crystal  symmetry  theory  hydrostatic piezoelectric coefficient [pC/N]  least principal strain coefficient in a field along the polar axis [pC/N]  largest piezoelectric shear coefficient [pC/N]  largest coupling of a shear thickness vibration [%]
KNO3  R3m  DFT (r2SCAN)  17.8  -4.0  27.2  11.6
Ce5Sm2O13  R3m  DFT (r2SCAN)  1.2  -1.3  7.8  1.4